cubic perovskite lead(II) titanate; DFT (PBE); cell volume V (Z = 1) 62.34 Å³
WCr5Ir6 (space group P2/m); r2SCAN meta-GGA; cell volume V 166.9 Å³; number of formula units Z 1
W2As4Te3Se (space group R3m); optB86b-vdW; cell volume V (hexagonal axes) 1478 Å³; number of formula units Z 6
Hf3Au2 (space group I4/mmm); r2SCAN meta-GGA; cell volume V 200.1 Å³; number of atoms in the cell 10; volume per atom 20.01 Å³